compound	space group	case	method	remark	result
tetragonal WBaO4	-	Nb on the W site (Nb_{W})	r2SCAN with HSE06 band edges	further charges may be stable	unpaired electrons (charge +1) 0.00; unpaired electrons (charge 0) 1; unpaired electrons (charge -1) 0.00
stannite SnCdCu2Te4	-	Cr on the Sn site (Cr_{Sn})	r2SCAN+rVV10 with HSE06 band edges	-	unpaired electrons (charge 0) 2; unpaired electrons (charge -1) 3
Cd2SeS	#115	N on the S site (N_{S})	r2SCAN+rVV10 with HSE06 band edges	-	unpaired electrons (charge +2) 1; unpaired electrons (charge +1) 0.00; unpaired electrons (charge 0) 1; unpaired electrons (charge -1) 0.00
BeNa2SiO4	#14	vacant O site (Va_{O}), crystallographic site 4e, x/a = 0.06, y/b = 0.24, z/c = 0.38	r2SCAN with HSE06 band edges	further charges may be stable	unpaired electrons (charge +2) 0.00; unpaired electrons (charge +1) 1; unpaired electrons (charge 0) 0.00